Computed values

ATS-type BPO$_4$ molecular sieve at 3 bar and 412 K, Cl$_2$, no co-adsorbates; PBE-D4; heat of adsorption: 40.4 kJ/mol; barrier through the crystal: 1.03 RT; log10 of the Henry constant in mmol/(g bar): 1.30